Calculated properties

- intermetallic Ti5Co4Cu (P4/mmm, No. 123): DFT-r2SCAN volume of the conventional unit cell (Z = 1) 135.5 Å³
- hafnium tungsten nitride (Hf2WN) (Immm, No. 71): DFT-HSE06 volume of the conventional unit cell (Z = 2) 128.3 Å³, volume per atom 16.03 Å³